Simulation summary

Calculations on AsRhSe (space group P2_13) (at T = 300 K) with r2SCAN meta-GGA yield a frequency at which the normalised accumulated lattice thermal conductivity reaches 50% of 92 cm⁻¹ and a frequency at which the normalised accumulated lattice thermal conductivity reaches 90% of 179 cm⁻¹. With r2SCAN+rVV10, we obtain for Ba3Zr2S7 (space group P42/mnm) (at 300 K) a frequency at which the normalised accumulated lattice thermal conductivity reaches 50% of 101 cm⁻¹ and a frequency at which the normalised accumulated lattice thermal conductivity reaches 90% of 211 cm⁻¹. With r2SCAN+rVV10, we obtain for ilmenite-type TiSnO3 (space group R-3) (at 600 K) a frequency at which the normalised accumulated lattice thermal conductivity reaches 50% of 44 cm⁻¹ and a frequency at which the normalised accumulated lattice thermal conductivity reaches 90% of 120 cm⁻¹. With r2SCAN meta-GGA, we obtain for PbFCl-type FNdSe (at T = 600 K) a frequency at which the normalised accumulated lattice thermal conductivity reaches 50% of 68 cm⁻¹ and a frequency at which the normalised accumulated lattice thermal conductivity reaches 90% of 163 cm⁻¹. With r2SCAN meta-GGA, we obtain for AlFeRuV (space group F-43m) (at T = 300 K) a frequency at which the normalised accumulated lattice thermal conductivity reaches 50% of 127 cm⁻¹ and a frequency at which the normalised accumulated lattice thermal conductivity reaches 90% of 271 cm⁻¹. With r2SCAN meta-GGA, we obtain for Ag3Ca2O6Ru (space group C2/m) (at T = 600 K) a frequency at which the normalised accumulated lattice thermal conductivity reaches 50% of 110 cm⁻¹ and a frequency at which the normalised accumulated lattice thermal conductivity reaches 90% of 239 cm⁻¹. Calculations on BPrS3 (space group Pna2_1) (at T = 600 K) with r2SCAN meta-GGA yield a frequency at which the normalised accumulated lattice thermal conductivity reaches 50% of 41 cm⁻¹ and a frequency at which the normalised accumulated lattice thermal conductivity reaches 90% of 102 cm⁻¹. With r2SCAN+rVV10, we obtain for I12MnTb7 (space group R-3) (at T = 300 K) a frequency at which the normalised accumulated lattice thermal conductivity reaches 50% of 20 cm⁻¹ and a frequency at which the normalised accumulated lattice thermal conductivity reaches 90% of 64 cm⁻¹. With r2SCAN meta-GGA, we obtain for Sr2(SO3)(SO4) (space group Cm) (at 300 K) a frequency at which the normalised accumulated lattice thermal conductivity reaches 50% of 45 cm⁻¹ and a frequency at which the normalised accumulated lattice thermal conductivity reaches 90% of 121 cm⁻¹. Calculations on orthorhombic gadolinium pyrosilicate (space group Pnma) (at T = 300 K) with r2SCAN meta-GGA yield a frequency at which the normalised accumulated lattice thermal conductivity reaches 50% of 52 cm⁻¹ and a frequency at which the normalised accumulated lattice thermal conductivity reaches 90% of 128 cm⁻¹. With r2SCAN+rVV10, we obtain for BaSe4Y2 (space group Pnma) (at T = 300 K) a frequency at which the normalised accumulated lattice thermal conductivity reaches 50% of 46 cm⁻¹ and a frequency at which the normalised accumulated lattice thermal conductivity reaches 90% of 112 cm⁻¹. Calculations on B2NiO6Sn (space group R-3) (at T = 600 K) with r2SCAN+U yield a frequency at which the normalised accumulated lattice thermal conductivity reaches 50% of 96 cm⁻¹ and a frequency at which the normalised accumulated lattice thermal conductivity reaches 90% of 232 cm⁻¹. With r2SCAN+rVV10, we obtain for BaGeP2 (space group I-42d) (at 300 K) a frequency at which the normalised accumulated lattice thermal conductivity reaches 50% of 40 cm⁻¹ and a frequency at which the normalised accumulated lattice thermal conductivity reaches 90% of 122 cm⁻¹. With r2SCAN+rVV10, we obtain for α-lead(II) oxide (space group P4/nmm) (at T = 300 K) a frequency at which the normalised accumulated lattice thermal conductivity reaches 50% of 42 cm⁻¹ and a frequency at which the normalised accumulated lattice thermal conductivity reaches 90% of 285 cm⁻¹.